MS-PBEl run on Nb2BSb (P6_3/mmc, no. 194) finished: unit-cell volume = 130.5 Å³, number of formula units Z = 2
PBEsol run on Sn3C (R-3m, no. 166) finished: unit cell volume (hexagonal axes, 12 atoms) = 247.2 Å³
PBEsol run on vanadium(II) sulfide (Cmcm, no. 63) finished: unit cell volume = 102.3 Å³, number of atoms in the cell = 8
r²SCAN run on NiAuIn (P3m1) finished: cell volume (Z = 4) = 202.2 Å³
r2SCAN+rVV10 run on Ruddlesden–Popper Sr3Ti2O7 (I4/mmm, no. 139) finished: unit cell volume (Z = 2) = 307.2 Å³, volume per atom = 12.80 Å³
PET-OMat-S (machine-learned potential) run on SrCaNI (P63mc) finished: unit cell volume (8 atoms) = 202.0 Å³
PBE run on Ge2ZrSiO6 (P4/mmm, no. 123) finished: volume of the unit cell (Z = 1) = 120.0 Å³
LDA run on ordered W0.5Mo0.5 (Cmmm, no. 65) finished: conventional cell volume (12 atoms) = 182.1 Å³
PBE+D3 run on wurtzite boron monophosphide finished: unit-cell volume = 46.25 Å³, number of formula units Z = 2, volume per atom = 11.56 Å³
PET-OMat-S (machine-learned potential) run on TiMoCu (P4/nmm, no. 129) finished: unit cell volume = 87.98 Å³, number of atoms in the cell = 6
PBEsol run on Mg5Y (P4/mmm, no. 123) finished: unit cell volume (6 atoms) = 141.8 Å³, volume per atom = 23.64 Å³
PBEsol run on Ag2Au3Zn (P4/mmm) finished: cell volume (6 atoms) = 97.73 Å³, volume per atom = 16.29 Å³